Computed values

## WAlB (space group Cmcm, orthorhombic)
r2SCAN+SOC results
remark: The undoped crystal's own electrons and holes change the coefficient by 10 μV/K or more up to 10²¹ per cm³ at 300 K, up to 10²¹ at 600 K and up to 10²¹ at 900 K, and the second set's often at heavier doping and lower temperature too. Those values, of which some even have their sign reversed, hang on the overlap, and on giving electrons and holes the same relaxation time. r2SCAN can close a real gap. HSE06 gives these bands no gap
undoped conductivity over relaxation time (c, 300 K): 190 ×10¹⁸ per Ω m s
undoped conductivity over relaxation time (c, 600 K): 200 ×10¹⁸ per Ω m s
undoped conductivity over relaxation time (c, 900 K): 200 ×10¹⁸ per Ω m s

## CdZn$_{4}$Te$_{4}$S (space group Imm2, orthorhombic)
r2SCAN+SOC results
undoped conductivity over relaxation time (a, 900 K): 0.00077 ×10¹⁸ per Ω m s
undoped conductivity over relaxation time (b, 900 K): 0.00057 ×10¹⁸ per Ω m s
undoped conductivity over relaxation time (c, 900 K): 0.00068 ×10¹⁸ per Ω m s

## RhAsTe (space group P2$_{1}$3, cubic)
HSE06+SOC results
undoped conductivity over relaxation time (600 K): 0.0019 ×10¹⁸ per Ω m s
undoped conductivity over relaxation time (900 K): 0.077 ×10¹⁸ per Ω m s

## AgAuCl$_{4}$ (space group C2/c, monoclinic)
r2SCAN+SOC results
remark: The undoped crystal's own electrons and holes change the coefficient by 10 μV/K or more up to 10¹⁸ per cm³ at 600 K and up to 10¹⁹ at 900 K, and the second set's often at heavier doping and lower temperature too. Those values, of which some even have their sign reversed, hang on the gap, and on giving electrons and holes the same relaxation time. r2SCAN usually makes a gap too narrow. HSE06 gives these bands a gap of 1.83 eV
undoped conductivity over relaxation time (best conducting, 600 K): 0.0059 ×10¹⁸ per Ω m s
undoped conductivity over relaxation time (best conducting, 900 K): 0.12 ×10¹⁸ per Ω m s
undoped conductivity over relaxation time (second, 600 K): 0.0045 ×10¹⁸ per Ω m s
undoped conductivity over relaxation time (second, 900 K): 0.090 ×10¹⁸ per Ω m s
undoped conductivity over relaxation time (third, 600 K): 0.0024 ×10¹⁸ per Ω m s
undoped conductivity over relaxation time (third, 900 K): 0.044 ×10¹⁸ per Ω m s